Simulation summary

Crystal & Symmetry & System & Method & Remark & Result & measured \\
\hline
RbNpSbO6 & Imma & - & r2SCAN+U & - & energy above hull (E$_{hull}$) 0.0 meV per atom; ρ 5.90 g/cc & - \\
CsCu$_{2}$P & I4$_{1}$/amd & - & r2SCAN+rVV10 & - & elastic shear modulus 7 GPa; elastic modulus (E) 21 GPa & - \\
As$_{4}$CoRu & P2/m & - & r²SCAN & - & net spin moment 0.00 μ_B/atom & - \\
Ir$_{3}$La$_{6}$Ni & P2$_{1}$/m & - & r²SCAN & - & ρλ along the worst axis 39.4 ×10⁻¹⁶ Ω m² & - \\
AuRhV$_{6}$ & Pm$\bar{3}$ & - & r²SCAN & - & N(E$_{F}$) with SOC 1.06 per eV per atom & - \\
B$_{12}$Ga$_{3}$IK$_{3}$S$_{12}$Sm & P6$_{3}$22 & - & optB88-vdW & - & E$_{form}$ -0.86 eV atom⁻¹ & - \\
CsS$_{3}$Sc$_{2}$ & P$\bar{3}$m1 & - & LDA & - & net spin moment 0.00 μ_B/atom & - \\
Ag$_{2}$GaInO$_{4}$ & P$\bar{3}$m1 & - & derived from AMSET without the carriers' screening of phonons (r2SCAN's bands fitted to HSE06's, with spin-orbit coupling), and from the phonons' Boltzmann equation (r2SCAN) & - & ZT_max (n-type, T = 600 K, κ$_{ph}$ scaled from 300 K) 0.034 & - \\
AsGeP & P2$_{1}$ & - & r2SCAN + spin-orbit coupling & - & magnitude of the valence-band spin splitting 17 meV; CB spin splitting 29 meV & - \\
BaLuO$_{6}$RbTe & F$\bar{4}$3m & - & HSE06 & - & calculated E$_{g}$ (direct) 4.57 eV & - \\
ReI3 & P21/m & O on I's site, site 2e at 0.46 0.25 0.56 & r2SCAN+rVV10 with HSE06 band edges & - & zero-phonon line (ZPL) for hole capture at q = -1 0.96 eV; lattice reorganization energy λ (h⁺ capture, initial q = -1) 0.11 eV; average phonon energy for hole capture in charge state -1 47 meV; luminescence peak if a centre of charge -1 captures a hole radiatively 0.85 eV; emission bandwidth at 300 K for hole capture by a center of charge -1 0.20 eV & - \\
BiMnSe2 & R-3m & - & r2SCAN+rVV10 & - & N(E$_{F}$) with SOC 0.42 per eV per atom & - \\
TaCo5 & Cmmm & - & r²SCAN & - & lowest ω$_{opt}$(Γ) (< 0 if imaginary) 133.3 1/cm & - \\
LiNbO3-type magnesium titanate & R3c & - & HLE16 & - & hole effective mass (harmonic mean over directions) 2.562 m_e & - \\
Au2 Ba1 Si1 Te4(001) slab & #23 & AuTe2 termination above BaSi & r2SCAN+rVV10 & - & surface energy 0.37 J m⁻² & - \\
Hf2PdPtSn2 & Pm & - & r2SCAN shifted to the HSE06 gap & - & calculated offset of the absorption onset above the band gap 1.05 eV; photon energy at which the direct absorption coefficient reaches 10 μm⁻¹ 2.04 eV; direct contribution to the absorption coefficient at 589 nm 23 per μm; η$_{max}$ of an ideal 0.5 μm thick solar cell (direct transitions only) 9.9 % & - \\
AlFe$_{6}$Ga$_{2}$ & C2/m & - & r2SCAN + spin-orbit coupling & - & μ₀M_spin 1.57 T & - \\
S$_{6}$SnTaZr & P3m1 & pressurized to 1 GPa & r2SCAN+D3(BJ) & without LO-TO splitting & top zone-centre optical mode 382 1/cm & - \\
antifluorite potassium selenide & Fm$\bar{3}$m & - & r2SCAN+rVV10 & - & E$_{form}$ -1.29 eV atom⁻¹ & formation enthalpy -375 kJ/mol (cubic) \\
As$_{4}$Pd$_{6}$Sr & P$\bar{6}$m2 & - & r²SCAN & - & shortest Pd–As bond length 2.49 angstrom; shortest Sr–As bond length 3.15 angstrom & - \\
BaF$_{2}$O$_{5}$TeW & P2$_{1}$/c & Cl$_{\mathrm{O}}$, Wyckoff position 4e at (0.27, 0.74, 0.77) & r2SCAN with HSE06 band edges & - & zero-phonon line (ZPL) for hole capture at q = 0 2.97 eV; lattice reorganization energy λ (h⁺ capture, initial q = 0) 0.97 eV; average phonon energy for hole capture in charge state 0 72 meV; lower bound on the Huang–Rhys factor S for hole capture in charge state 0 13.4; crossing-point barrier for nonradiative multiphonon hole capture by the center in charge state 0 1.04 eV; luminescence peak if a centre of charge 0 captures a hole radiatively 2.00 eV & - \\
NdAlGe & I41md & - & r²SCAN & - & K$_{0}$ 83 GPa & - \\
MgCdO2 & Cm & Li on Mg's site, site 2a at 0 0 0, in the growth that favours it most & r2SCAN with HSE06 band edges & - & formation energy at the VBM for charge state +1 1.55 eV; formation energy at the VBM for charge state 0 1.57 eV; formation energy at the VBM for charge state -1 2.45 eV & - \\
MgCoF6 & R-3 & - & GW (G0W0@r2SCAN) & - & calculated E$_{g}$ (direct) 3.34 eV; calculated band gap in the presence of spin-orbit coupling 3.33 eV; quasiparticle weight at the valence band maximum 0.67; renormalisation factor Z at the conduction-band minimum 0.66 & - \\
Mo$_{2}$S$_{2}$Se$_{4}$W & Cm & - & MS-B86bl & doubtful & m$_{e}$* 0.61 m_e & - \\
BaO$_{7}$Si$_{2}$V & Cmcm & - & r2SCAN+U & - & Si a-axis RMS displacement at 298 K 0.063 angstrom; rms displacement of Si along the b axis at 298 K 0.073 angstrom; Si c-axis RMS displacement at 298 K 0.060 angstrom; O a-axis RMS displacement at 298 K 0.092 angstrom; rms displacement of O along the b axis at 298 K 0.095 angstrom; O c-axis RMS displacement at 298 K 0.094 angstrom & - \\
L10 MnGa & P4/mmm & (201) surface & r2SCAN+rVV10 & - & work function Φ 4.36 eV & - \\
NbPt$_{3}$ & I4/mmm & - & MACE-MPA-0 (machine-learned potential) & - & isotropic shear modulus μ (Hill approximation) 114.7 GPa; Hill-averaged Young's modulus 302.0 GPa; C$_{11}$ 383.3 GPa; C$_{12}$ 228.9 GPa; C$_{13}$ 213.6 GPa; C$_{33}$ 389.4 GPa & - \\
Ba$_{2}$O$_{6}$PoY & R$\bar{3}$ & - & r²SCAN & - & total spin mag. moment incl. SO coupling 0.70 μB per formula unit & - \\
Co$_{2}$Y$_{2}$Zr & P4/mbm & - & r²SCAN & - & free-carrier plasma frequency 2.20 eV; rms band velocity at the Fermi level 1.97 ×10⁵ m/s; ρ·λ 22.1 ×10⁻¹⁶ Ω m²; lowest plasma frequency ω$_{p}$ 2.03 eV; max. plasma freq. 2.51 eV; ρ × λ (best axis) 17.7 ×10⁻¹⁶ Ω m² & - \\
Hf4ZrC5 & I4/m & (110) surface, 15.5 Å film & r²SCAN & - & surface energy 2.83 J m⁻² & - \\
GeNi$_{15}$Zn$_{4}$ & P4/mmm & - & r²SCAN & - & shortest Ni–Ge bond length 2.49 angstrom; shortest Ni–Ni bond length 2.49 angstrom; shortest Ni–Zn bond length 2.49 angstrom & - \\